{"compound": "Ru0.5Ti0.5", "space_group": "P63/mmc", "system": "random alloy", "method": "r²SCAN", "remark": "The cell didn't keep the structure that is given, since the atoms of one kind of site moved 0.44 Å together, its atoms lie 0.43 Å (rms) from their sites and it was strained by 11%, so its values are those of a distorted form", "avg. bond distance d(Ru–Ru) [Å]": 2.88, "average length of the ruthenium–titanium bonds in this structure [Å]": 2.76, "avg. bond distance d(Ti–Ti) [Å]": 2.91}